Computed values

- Sr₃As₄ in Fdd2: the RPA on formation and cohesion (on r2SCAN's orbitals) ΔEf^RPA -1.10 eV per atom
- MoSc₂N₃ in P6₃/mmc: the RPA on formation and cohesion (on r2SCAN's orbitals) ΔEf^RPA -1.43 eV per atom, RPA cohesive energy 6.18 eV per atom
- zinc hexafluorostannate in R-3: the RPA on formation and cohesion (on r2SCAN's orbitals) (remark: from white Sn) ΔEf^RPA -2.62 eV per atom
- TaHf₂B₆ in P6/mmm: the RPA on formation and cohesion (on r2SCAN's orbitals) ΔEf^RPA -0.91 eV per atom, RPA cohesive energy 6.95 eV per atom